Simulation summary

1. Ge(111) [Fd-3m]/Rb2PtC2(11-20) [P-3m1] heterojunction: r2SCAN+rVV10 with HSE06 band edges valence offset (film less substrate) 0.508 eV, conduction offset (film less substrate) -0.309 eV